DFT results

DFT (r2SCAN) gives PdTiZr2 (P4/mmm) (remark: metallic, and in good metals electrons carry most of the heat) a K/G of 3.14, a longitudinal acoustic velocity of 4.79 km/s, a transverse sound velocity of 2.27 km/s, an average speed of sound of 2.55 km/s, a T_Debye of 283 K and a minimum lattice thermal conductivity of 0.72 W m-1 K-1.
MACE-MPA-0 (machine-learned potential) predicts that CuMn5Ge2 (Amm2) (-2% strain applied along the [010] axis) has an average volume per atom of 12.3 Å^3/atom.
DFT (r2SCAN) gives Ga9Cu2Ir4 (Cm) (without spin polarization) an average volume per atom of 15.6 Å^3/atom.
r2SCAN+rVV10 gives C6H7ClN2O2 (P-1) an elastic modulus c11 of 27.9 GPa, an elastic modulus c12 of 6.0 GPa, an elastic modulus c13 of 35.2 GPa, an elastic modulus c22 of 19.2 GPa, an elastic modulus c23 of 9.7 GPa and an elastic modulus c33 of 83.5 GPa.
DFT (r2SCAN) gives Cu2Al3 (P-3m1) (+2.4% uniaxial strain along [1-100], other dimensions held) a N(E) within ~0.2 eV of E_F of 0.235 states/eV per atom, a total energy per atom referenced to zero strain of 5.102 meV/atom and a longitudinal stress in uniaxial tension (+) or compression (−) of 4.664 GPa.
r2SCAN + spin-orbit coupling gives CB electrons in potassium hexafluoroniobate(V) (P42/mcm) (remark: The electrons are so heavy that they may hop rather than move in bands, which the calculation assumes) a thermopower S with 1e+18 carriers/cm³ at 900 K of -887 uV/K, a thermopower S with 1e+19 carriers/cm³ at 900 K of -688 uV/K, a thermopower S with 1e+20 carriers/cm³ at 900 K of -490 uV/K and a thermopower S with 1e+21 carriers/cm³ at 900 K of -289 uV/K.
r2SCAN+rVV10 gives Bi3TeS2 (P-3m1) a compression modulus of 35 GPa.
DFT (r2SCAN) gives Be2Na4K2O5 (P42/mnm) an rms thermal displacement of O atoms parallel to c at 298 K of 0.095 Å and an rms vibrational amplitude of oxygen in a direction perpendicular to c at 298 K of 0.107 Å.